First-principles data

- Hf3Ga3Al2 in Cmcm: r²SCAN states at the Fermi level per eV per atom of its element (Hf 5d) 0.56, states at the Fermi level per eV per atom of its element (Ga 4s) 0.015, states at the Fermi level per eV per atom of its element (Ga 4p) 0.15, states at the Fermi level per eV per atom of its element (Al 3p) 0.077
- Sc5Si3 in I4/mcm: r²SCAN states at the Fermi level per eV per atom of its element (Sc 3d) 1.21, states at the Fermi level per eV per atom of its element (Si 3p) 0.12
- RbPt4O8 in R-3m: r²SCAN states at the Fermi level per eV per atom of its element (Pt 5d) 0.91, states at the Fermi level per eV per atom of its element (O 2p) 0.34
- CuIn3 in P21/m: r²SCAN states at the Fermi level per eV per atom of its element (Cu 3d) 0.092, states at the Fermi level per eV per atom of its element (In 5s) 0.15, states at the Fermi level per eV per atom of its element (In 5p) 0.30
- Ti3Rh3Ge2Si in P-62m: r²SCAN states at the Fermi level per eV per atom of its element (Ti 3d) 1.73, states at the Fermi level per eV per atom of its element (Rh 4d) 0.90, states at the Fermi level per eV per atom of its element (Ge 4s) 0.046, states at the Fermi level per eV per atom of its element (Ge 4p) 0.16, states at the Fermi level per eV per atom of its element (Si 3p) 0.34
- Co5Ir in C2/m: r²SCAN states at the Fermi level per eV per atom of its element (Co 3d) 0.82, states at the Fermi level per eV per atom of its element (Ir 5d) 0.58
- BaPdAu2 in R-3m: r²SCAN states at the Fermi level per eV per atom of its element (Ba 5d) 0.51, states at the Fermi level per eV per atom of its element (Pd 4d) 0.50, states at the Fermi level per eV per atom of its element (Au 5d) 0.11
- La2InSn8 in P4/mmm: r²SCAN states at the Fermi level per eV per atom of its element (La 5d) 0.52, states at the Fermi level per eV per atom of its element (La 4f) 0.16, states at the Fermi level per eV per atom of its element (In 5s) 0.16, states at the Fermi level per eV per atom of its element (In 5p) 0.22, states at the Fermi level per eV per atom of its element (Sn 5s) 0.063, states at the Fermi level per eV per atom of its element (Sn 5p) 0.42
- CoPt12Zn3 in P4/mmm: r²SCAN states at the Fermi level per eV per atom of its element (Co 3d) 0.63, states at the Fermi level per eV per atom of its element (Pt 5d) 0.80, states at the Fermi level per eV per atom of its element (Zn 3d) 0.013
- LaSnS in P4/nmm: r2SCAN+rVV10 states at the Fermi level per eV per atom of its element (La 5d) 0.62, states at the Fermi level per eV per atom of its element (La 4f) 0.076, states at the Fermi level per eV per atom of its element (Sn 5s) 0.041, states at the Fermi level per eV per atom of its element (Sn 5p) 0.60, states at the Fermi level per eV per atom of its element (S 3p) 0.048
- La2Cu2Ag in Cmmm: r²SCAN states at the Fermi level per eV per atom of its element (La 5d) 1.04, states at the Fermi level per eV per atom of its element (La 4f) 0.12, states at the Fermi level per eV per atom of its element (Cu 3d) 0.064, states at the Fermi level per eV per atom of its element (Ag 4d) 0.048
- MgTaRhIr in I-4m2: r²SCAN states at the Fermi level per eV per atom of its element (Ta 5d) 0.38, states at the Fermi level per eV per atom of its element (Rh 4d) 0.27, states at the Fermi level per eV per atom of its element (Ir 5d) 0.19
- HfRhZn3 in P21/m: r²SCAN states at the Fermi level per eV per atom of its element (Hf 5d) 0.52, states at the Fermi level per eV per atom of its element (Rh 4d) 0.22, states at the Fermi level per eV per atom of its element (Zn 3d) 0.008